First-principles data

Formula  Space group  Case  experimental value  Functional  Remark  Result
C$_{14}$H$_{20}$Cl$_4$N$_2$O$_4$U  P$\bar{1}$  -  -  HSE  -  theoretical least direct gap 4.02 eV; theoretical band gap with spin-orbit coupling 3.75 eV; theoretical least direct gap with spin-orbit coupling 3.75 eV
Sr$_4$SbBr$_5$  C2/m  -  -  optB88-vdW  doubtful: it includes the strain energy of another functional's geometry  formation energy -2.2 eV/atom
Cd$_2$GeP$_4$  Pnma  (1 0 1) facet, terminated by 2 Cd over P  -  r²SCAN  -  theoretical gap at face 0.45 eV
K4UO2(PO4)2  P42/nmc  (100) surface  -  r²SCAN  -  surface energy 0.6 J/m2
HT-YbPdSb  -  -  -  r²SCAN  -  reflectance (450 nm) 41 %; reflectance (550 nm) 37 %; reflectance (633 nm) 35 %; reflectance (650 nm) 36 %
As2Se3  C2/m  -  -  r2SCAN+rVV10  -  electrons per atom (filled shells, As 4s) 1.9; band centre from the valence band top (filled shells, As 4s) -10.33 eV; electrons per atom (filled shells, As 4p) 2.8; electrons per atom (filled shells, Se 4p) 4.3; band centre from the valence band top (filled shells, Se 4p) -2.87 eV
zinc telluride ZnTe  -  tellurium vacancy defect next to a chlorine-on-tellurium substitution  -  r²SCAN  -  metastable transition level above valence band (+3/+2) 0.73 eV
zinc titanium oxide ZnTiO$_3$  Imma  -  ZnTiO3 (R-3): density 5.16 g/cm³  r²SCAN  -  density 4.82 g/cm³; energy above competing phases 10 meV/atom; cohesive energy 5.59 eV/atom
Sc-Mg-Pd compound ScMgPd  Cmcm  -  -  r²SCAN  -  volume 19 Å³/atom
Li2PbGeCl6  R3  -  -  r²SCAN  -  lowest optical phonon at the zone centre (negative if imaginary) 53.42 cm⁻¹
Li3AlN2  Ia-3  interstitial N  -  r2SCAN with HSE06 band edges  -  unpaired electrons (charge +2) 1; unpaired electrons (charge 0) 1; unpaired electrons (charge -1) 0.00
Ca$_4$GeBi  C2/c  -  -  r²SCAN  -  mean spins with what they induce (Bi) 0.08 μB
LiTl2PaS4  P2/m  -  -  r2SCAN+rVV10  -  elastic constant (C46) 4.2 GPa
amorphous 67.4SiO$_2$–22.1SrO–10.5Al$_2$O$_3$ (mol%)  -  -  -  r2SCAN+rVV10  a learned potential made the glass  Cahill-Pohl minimum thermal conductivity at 300 K 0.94 W/(m K); Cahill-Pohl minimum thermal conductivity at high temperature 1.1 W/(m K); longitudinal speed of sound 5.26 km/s; transverse speed of sound 3.00 km/s
Sc-Hf-Fe-Ru compound ScHfFeRu  P4mm  -  -  r²SCAN  -  formation energy -0.4 eV/atom
BaUPO$_2$  Cmcm  -  -  r²SCAN  -  volume 21 Å³/atom